First-principles data

Task: estimate the r2SCAN meta-GGA result for fcc Ir [Fm-3m] (+3% biaxial strain in the (001) plane).
Answer: resistivity times mean free path, ρλ (in the basal plane) 3.662 10⁻¹⁶ Ω m², resistivity times mean free path, ρλ (along c) 4.143 10⁻¹⁶ Ω m², energy relative to the unstrained cell 50.35 meV/atom and mean in-plane stress, positive in tension 17.90 GPa